First-principles data

- FeThCl6 (C2/c): r2SCAN+U+rVV10 avg. Bader vol. (Fe) 10.9 Å³, avg. Bader vol. (Th) 20.1 Å³, avg. Bader vol. (Cl) 31.8 Å³
- Y5Ru2In2 (Cmce): r²SCAN avg. Bader vol. (Y) 17.8 Å³, avg. Bader vol. (Ru) 31.4 Å³, avg. Bader vol. (In) 39.7 Å³
- Dy5S7 (C2/m): r²SCAN avg. Bader vol. (Dy) 15.8 Å³, avg. Bader vol. (S) 27.6 Å³
- Cs3PbHg2F9 (P-3m1): r²SCAN avg. Bader vol. (Cs) 35.0 Å³, avg. Bader vol. (Pb) 20.2 Å³, avg. Bader vol. (Hg) 17.8 Å³, avg. Bader vol. (F) 16.0 Å³
- BaNiSn (P21/c): r²SCAN avg. Bader vol. (Ba) 29.0 Å³, avg. Bader vol. (Ni) 20.1 Å³, avg. Bader vol. (Sn) 33.6 Å³
- NiPtZn (Cm): r²SCAN avg. Bader vol. (Ni) 11.0 Å³, avg. Bader vol. (Pt) 17.9 Å³, avg. Bader vol. (Zn) 10.2 Å³
- pyrophyllite dehydroxylate (Al2Si4O11): r2SCAN+rVV10 avg. Bader vol. (Al) 3.3 Å³, avg. Bader vol. (Si) 2.7 Å³, avg. Bader vol. (O) 17.4 Å³
- Zr2Ag2GeSiAs2 (P-4m2): r²SCAN avg. Bader vol. (Zr) 14.3 Å³, avg. Bader vol. (Ag) 16.9 Å³, avg. Bader vol. (Ge) 19.8 Å³, avg. Bader vol. (Si) 19.1 Å³, avg. Bader vol. (As) 22.2 Å³
- LiAg2PdBr6 (P1): r2SCAN+rVV10 avg. Bader vol. (Li) 3.9 Å³, avg. Bader vol. (Ag) 21.6 Å³, avg. Bader vol. (Pd) 15.6 Å³, avg. Bader vol. (Br) 32.6 Å³
- Sc2VTe4 (Cm): r2SCAN+rVV10 avg. Bader vol. (Sc) 11.7 Å³, avg. Bader vol. (V) 13.4 Å³, avg. Bader vol. (Te) 38.8 Å³
- Sr2CuAl2 (Immm): r²SCAN avg. Bader vol. (Sr) 22.2 Å³, avg. Bader vol. (Cu) 30.4 Å³, avg. Bader vol. (Al) 28.2 Å³
- Zr4PdPt (P4/mcc): r²SCAN avg. Bader vol. (Zr) 18.6 Å³, avg. Bader vol. (Pd) 22.7 Å³, avg. Bader vol. (Pt) 24.2 Å³